{"compound": "ScHf2Sn2", "space_group": "P4/mbm", "method": "r2SCAN", "main component V_zz of the EFG tensor at Sc [×10²¹ V/m²]": 0.17, "scandium electric field gradient (EFG) asymmetry parameter": 0.00, "modulus of the scandium nuclear quadrupole coupling e²Qq/h [MHz]": 0.923, "Sc NQR frequency ν_NQR (highest line) [MHz]": 0.198, "main component V_zz of the EFG tensor at Hf [×10²¹ V/m²]": 6.78, "hafnium electric field gradient (EFG) asymmetry parameter": 0.06}
{"compound": "Y3Au8Al3", "space_group": "C2/m", "method": "r2SCAN", "ρλ product along the least favorable axis [×10⁻¹⁶ Ω m²]": 27.0}
{"compound": "K2Au2P2Se6", "space_group": "C2/m", "method": "r2SCAN+rVV10", "average K Bader charge [e]": 0.84, "average Au Bader charge [e]": -0.03, "average P Bader charge [e]": 0.40, "average Se Bader charge [e]": -0.40}
{"compound": "La2Ir5B2", "space_group": "R-3m", "method": "r2SCAN", "small-sphere absorption in water over the 400–700 nm range [μm²/μm³]": 12, "small-sphere absorption in water over the 700–1350 nm range [μm²/μm³]": 4.4}
{"compound": "C14H14B2N2NiO8S4", "space_group": "P-1", "method": "r2SCAN+rVV10", "electron density-of-states effective mass [m_e]": 7.0, "N_c at 300 K [cm^-3]": 4.6e+20, "energy difference between the first and second conduction bands [eV]": 0.22, "effective mass of a hole (m*_h) [m_e]": 6.4, "m_dh* [m_e]": 7.2, "300 K effective density of valence-band states N_V [cm^-3]": 4.9e+20}
{"compound": "La3Ag4Sn2", "space_group": "C2/m", "method": "r2SCAN", "ρλ product along the least favorable axis [×10⁻¹⁶ Ω m²]": 99.5}
{"compound": "Sc2ZrCu3Al3", "space_group": "Amm2", "method": "r2SCAN", "second-order elastic constant C44 [GPa]": 69.9, "second-order elastic constant C55 [GPa]": 95.2, "second-order elastic constant C66 [GPa]": 93.5}
{"compound": "Sn2NbO4", "space_group": "P42/m", "method": "r2SCAN", "calculated energy gap [eV]": 0.95}
{"compound": "La5Pt2Sn", "space_group": "I4/mcm", "method": "r2SCAN", "total spin magnetic moment with spin-orbit coupling [μB per formula unit]": 0.61}
{"compound": "diamond cubic silicon", "space_group": "Fd-3m", "system": "Te on a lattice site paired with a Si self-interstitial", "method": "r2SCAN", "remark": "the host may rearrange around Te_Si–Si_i(0)", "binding energy (Te_Si^0 + Si_i^0 -> (Te_Si–Si_i)^0, positive means attraction) [eV]": 1.90}
{"compound": "LaPdPt2Si2", "space_group": "P-3m1", "method": "r2SCAN", "real part of the dielectric function at 633 nm": -3.0, "Im(ε) at 633 nm": 12}
{"compound": "Y5InSe4", "space_group": "I4/m", "method": "r2SCAN+rVV10", "orbital-resolved DOS at E_F for Y 4d (eV⁻¹ per Y atom)": 0.50, "orbital-resolved DOS at E_F for In 5s (eV⁻¹ per In atom)": 0.005, "orbital-resolved DOS at E_F for In 5p (eV⁻¹ per In atom)": 0.27, "orbital-resolved DOS at E_F for Se 4p (eV⁻¹ per Se atom)": 0.061}